DFT results

compound & space group & method & remark & result & experiment \\
\hline
NdP$_3$O$_9$·3H$_2$O & P$\bar{6}$, hexagonal & r2SCAN & 4f levels left out & calculated minimum vertical gap between the valence and conduction bands 6.43 eV & - \\
VIrI$_6$ & P$\bar{3}$1m, trigonal & HSE06 & - & calculated minimum vertical gap between the valence and conduction bands 1.76 eV; calculated band gap in the presence of spin-orbit coupling 1.64 eV & - \\
Nb$_3$Bi$_5$O$_{15}$ & Pnc2, orthorhombic & HSE06 & - & calculated minimum vertical gap between the valence and conduction bands 2.56 eV; calculated band gap in the presence of spin-orbit coupling 2.67 eV; calculated lowest direct bandgap including spin-orbit interaction 2.67 eV & - \\
KGeVTe$_3$ & P2$_1$/m, monoclinic & HSE06 & - & calculated minimum vertical gap between the valence and conduction bands 0.62 eV; calculated band gap in the presence of spin-orbit coupling 0.35 eV & - \\
Mn$_5$GePo$_3$ & P4/nmm, tetragonal & HSE06 & - & calculated minimum vertical gap between the valence and conduction bands 1.10 eV & - \\
ScBaRbSi$_3$O$_9$ & P2$_1$/c, monoclinic & r2SCAN & - & calculated minimum vertical gap between the valence and conduction bands 5.49 eV & - \\
InGdBa$_3$S$_6$ & R$\bar{3}$c, rhombohedral & HSE06 & - & calculated minimum vertical gap between the valence and conduction bands 3.53 eV & - \\
Na$_2$Cu$_3$(SeO$_3$)$_4$·4H$_2$O & P2$_1$/c, monoclinic & r2SCAN & - & calculated minimum vertical gap between the valence and conduction bands 1.70 eV & - \\
ZrSrN$_2$ & R$\bar{3}$m, rhombohedral & HSE06 & - & calculated minimum vertical gap between the valence and conduction bands 1.73 eV & - \\
Be$_2$ZnTe$_3$ & Imm2, orthorhombic & HSE06 & - & calculated minimum vertical gap between the valence and conduction bands 2.94 eV & - \\
N$_2$O$_3$ & P2$_1$2$_1$2$_1$, orthorhombic & HSE06 & - & calculated minimum vertical gap between the valence and conduction bands 2.79 eV; calculated band gap in the presence of spin-orbit coupling 2.73 eV & - \\
MgAg$_2$SiSe$_4$ & I$\bar{4}$, tetragonal & HSEsol & - & calculated minimum vertical gap between the valence and conduction bands 2.21 eV; theoretical density 4.96 g/cm³; signed distance to the hull of all other phases (positive above) 12 meV/atom & - \\
rhombohedral AlLaO$_3$ & R$\bar{3}$c, rhombohedral & GW (G₀W₀@r²SCAN) & - & calculated minimum vertical gap between the valence and conduction bands 6.16 eV; Z$_{VBM}$ 0.78; CBM quasiparticle weight Z 0.83; calculated band gap in the presence of spin-orbit coupling 6.05 eV; calculated lowest direct bandgap including spin-orbit interaction 6.12 eV & band gap 5.6 eV (perovskite) \\
GaNaCs$_2$Cl$_6$ & P$\bar{3}$m1, trigonal & HSE06 & - & calculated minimum vertical gap between the valence and conduction bands 4.81 eV; calculated band gap in the presence of spin-orbit coupling 4.81 eV & - \\
BaLaMnTe4 & P21/m & r²SCAN+rVV10 & - & calculated minimum vertical gap between the valence and conduction bands 0.47 eV & - \\
Bi2O3(SeO4) & P1 & HSE06 & - & calculated minimum vertical gap between the valence and conduction bands 1.84 eV; calculated band gap in the presence of spin-orbit coupling 1.63 eV & - \\
C10H13NO3 & P-1 & r²SCAN+rVV10 & - & calculated minimum vertical gap between the valence and conduction bands 2.65 eV & - \\
In$_2$Sr$_3$N$_4$ & Pnna, orthorhombic & HSE06 & - & calculated minimum vertical gap between the valence and conduction bands 1.75 eV; calculated band gap in the presence of spin-orbit coupling 1.75 eV; theoretical density 5.54 g/cm³; signed distance to the hull of all other phases (positive above) 183 meV/atom & - \\
BeSrGeO$_4$ & P6$_3$, hexagonal & HSE06 & - & calculated minimum vertical gap between the valence and conduction bands 5.90 eV & - \\
DyGdCCl$_2$ & P3m1, trigonal & r²SCAN+rVV10 & 4f levels left out & calculated minimum vertical gap between the valence and conduction bands 0.85 eV & - \\
RbSrBeBr5 & C2/c & HSE06 & - & calculated minimum vertical gap between the valence and conduction bands 5.73 eV; calculated band gap in the presence of spin-orbit coupling 5.63 eV & - \\
delafossite CeKS$_2$ & - & GW (G₀W₀@HSE06) & - & calculated minimum vertical gap between the valence and conduction bands 2.09 eV; energy separation between the spin-up and spin-down valence band maxima 2.20 eV; absolute energy difference between the majority- and minority-spin CBMs 0.13 eV; Z$_{VBM}$ 0.70; CBM quasiparticle weight Z 0.81 & - \\
BeZn$_3$S$_4$ & R3m, rhombohedral & HSE06 & - & calculated minimum vertical gap between the valence and conduction bands 3.83 eV; calculated band gap in the presence of spin-orbit coupling 3.81 eV & - \\
IrCa$_2$SrO$_6$ & P2$_1$/c, monoclinic & HSE06 & - & calculated minimum vertical gap between the valence and conduction bands 2.21 eV & - \\